First-principles data

According to r²SCAN, Hf<sub>4</sub>AlSn in I422 has a 400–700 nm absorption cross section per volume of a sphere in water in the small-particle limit of 14 μm²/μm³ and a 700–1350 nm absorption cross section per volume of a sphere in water in the small-particle limit of 6.4 μm²/μm³.

At the r²SCAN level, Y4CoGa12 in Im-3m shows a 400–700 nm absorption cross section per volume of a sphere in water in the small-particle limit of 10 μm²/μm³ and a 700–1350 nm absorption cross section per volume of a sphere in water in the small-particle limit of 3.8 μm²/μm³.

At the r²SCAN level, Ti<sub>3</sub>TaIr<sub>2</sub> in P4/mmm shows a 400–700 nm absorption cross section per volume of a sphere in water in the small-particle limit of 12 μm²/μm³ and a 700–1350 nm absorption cross section per volume of a sphere in water in the small-particle limit of 4.4 μm²/μm³.

At the r²SCAN level, ZrCu<sub>2</sub> in P6/mmm shows a 400–700 nm absorption cross section per volume of a sphere in water in the small-particle limit of 16 μm²/μm³ and a 700–1350 nm absorption cross section per volume of a sphere in water in the small-particle limit of 3.6 μm²/μm³.

At the r²SCAN level, CaAu<sub>2</sub>Ga<sub>2</sub> in P4/nmm shows a 400–700 nm absorption cross section per volume of a sphere in water in the small-particle limit of 24 μm²/μm³ and a 700–1350 nm absorption cross section per volume of a sphere in water in the small-particle limit of 4.3 μm²/μm³.

At the r²SCAN level, La2PdGa3 in Fmmm shows a 400–700 nm absorption cross section per volume of a sphere in water in the small-particle limit of 20 μm²/μm³ and a 700–1350 nm absorption cross section per volume of a sphere in water in the small-particle limit of 7.7 μm²/μm³.

At the r²SCAN level, LaPdCuGa2 in I-4m2 shows a 400–700 nm absorption cross section per volume of a sphere in water in the small-particle limit of 28 μm²/μm³ and a 700–1350 nm absorption cross section per volume of a sphere in water in the small-particle limit of 5.5 μm²/μm³.

At the r²SCAN level, Sr<sub>5</sub>Pd<sub>3</sub> in I4/mcm shows a 400–700 nm absorption cross section per volume of a sphere in water in the small-particle limit of 31 μm²/μm³ and a 700–1350 nm absorption cross section per volume of a sphere in water in the small-particle limit of 8.0 μm²/μm³.

At the r²SCAN level, YSc2PtAu2In3 in Amm2 shows a 400–700 nm absorption cross section per volume of a sphere in water in the small-particle limit of 15 μm²/μm³ and a 700–1350 nm absorption cross section per volume of a sphere in water in the small-particle limit of 5.0 μm²/μm³.

According to r²SCAN, Au<sub>3</sub>Sn<sub>2</sub>Si in C2/c has a 400–700 nm absorption cross section per volume of a sphere in water in the small-particle limit of 16 μm²/μm³ and a 700–1350 nm absorption cross section per volume of a sphere in water in the small-particle limit of 4.7 μm²/μm³.

At the r²SCAN level, ordered Hf<sub>0.5</sub>Zr<sub>0.5</sub>Pd in P4/mmm shows a 400–700 nm absorption cross section per volume of a sphere in water in the small-particle limit of 32 μm²/μm³ and a 700–1350 nm absorption cross section per volume of a sphere in water in the small-particle limit of 4.5 μm²/μm³.

According to r²SCAN, Ca<sub>2</sub>Pd<sub>5</sub>Cu<sub>2</sub>Ag in P4/mbm has a 400–700 nm absorption cross section per volume of a sphere in water in the small-particle limit of 18 μm²/μm³ and a 700–1350 nm absorption cross section per volume of a sphere in water in the small-particle limit of 5.1 μm²/μm³.

According to r²SCAN, Mg2Pd3Pt in Cmmm has a 400–700 nm absorption cross section per volume of a sphere in water in the small-particle limit of 19 μm²/μm³ and a 700–1350 nm absorption cross section per volume of a sphere in water in the small-particle limit of 5.0 μm²/μm³.

At the r²SCAN level, HfNbCAs in P-6m2 shows a 400–700 nm absorption cross section per volume of a sphere in water in the small-particle limit of 14 μm²/μm³ and a 700–1350 nm absorption cross section per volume of a sphere in water in the small-particle limit of 4.1 μm²/μm³.

At the r²SCAN level, Ca2Pt3Al in R-3m shows a 400–700 nm absorption cross section per volume of a sphere in water in the small-particle limit of 23 μm²/μm³ and a 700–1350 nm absorption cross section per volume of a sphere in water in the small-particle limit of 3.9 μm²/μm³.

At the r²SCAN level, Ag6Ga2Al in P-1 shows a 400–700 nm absorption cross section per volume of a sphere in water in the small-particle limit of 12 μm²/μm³ and a 700–1350 nm absorption cross section per volume of a sphere in water in the small-particle limit of 2.8 μm²/μm³.